According to HSE06, P_{Sn} in glassy Zn–Sn–O (20 at.% Zn, 20 at.% Sn and 60 at.% O) (remark: this method failed its lab check; a learned potential made the glass; often metastable; the carrier often lies away from the defect) has a standard deviation over sites of the transition level above valence band (+1/-1) of 0.20 eV.
At the HSE06 level, Ge_{Te} in glassy Te–O (33.3 at.% Te and 66.7 at.% O) (remark: this method failed its lab check; a learned potential made the glass; the carrier often lies away from the defect) shows a standard deviation over sites of the transition level above valence band (+1/0) of 0.18 eV, a standard deviation over sites of the transition level above valence band (0/-1) of 0.19 eV, a standard deviation over sites of the transition level above valence band (-1/-2) of 0.26 eV and a standard deviation over sites of the transition level above valence band (0/-2) of 0.17 eV.